Within r2SCAN, from the Fermi surface, SnTe2 [P-3m1] is found to have a mean plasma energy ħω_p from r²SCAN of 6.53 eV.